CoAl(110)/Ti-terminated TiB2(0001) (aluminium diboride structure) interface by r2SCAN+rVV10 -> reversible work per unit area to separate the interface into two free surfaces 4.92 J/m^2, effective work of adhesion min(W_sep, 2γ_metal) 4.92 J/m^2, θc 33 deg, interfacial distance 2.22 angstrom
Sc2W3O12 (P213) by DFT (r2SCAN) -> shear modulus 25 GPa, elastic modulus (E) 63 GPa
Ti-Mo-Pt compound TiMoPt2 (#123) by DFT (r2SCAN) -> real dielectric function ε1(633 nm) 0.88, absorptive part ε2 of the complex permittivity for 633 nm light 38
Fe-Ni-Al compound FeNi3Al4 (#123), under biaxial strain of +2.4% in the (100) plane by DFT (r2SCAN) (remark: without LO-TO splitting) -> highest-frequency Γ mode without LO–TO splitting 357 1/cm
SbO2F (#9) by DFT (r2SCAN) -> conduction-band Fröhlich electron–phonon coupling constant 2.12, electron-polaron binding energy Eb 124 meV, polaron effective mass m*p (electron) 0.72 m₀, Fröhlich polaron coupling constant for holes 6.46, effective longitudinal optical phonon frequency 57 meV
lanthanum scandium nickel phosphide LaScNiP2 (#186) by DFT (r2SCAN) -> avg. Bader vol. (La) 21.4 Å³, avg. Bader vol. (Sc) 10.4 Å³, avg. Bader vol. (Ni) 13.9 Å³, avg. Bader vol. (P) 24.7 Å³
SnSi2O6 (C2/c) by DFT (r2SCAN) -> elastic stiffness constant C46 -6.4 GPa
Fe-Cd compound FeCd2 (#63) by PBEsol+SOC -> density of states within about 0.2 eV of the Fermi energy 0.538 states/eV per atom, largest atomic spin magnetic moment 2.627 μB, largest absolute orbital contribution to an atom's magnetic moment 0.078 μB